First-principles data

| Formula | Space group | Functional | Result |
|---|---|---|---|
| orthorhombic Sm3Ga2Sn3 | Cmcm | r²SCAN | cell volume 800.0 Å³; number of atoms in the cell 32 |
| spinel CuRh2S4 | Fd-3m | r²SCAN | cell volume (56 atoms) 942.5 Å³; volume per atom 16.83 Å³ |
| tetragonal AlGaP2 | P-4m2 | r²SCAN | cell volume (4 atoms) 82.33 Å³ |
| monoclinic CaCdSi2O6 | C2/c | r²SCAN | cell volume (40 atoms) 488.0 Å³ |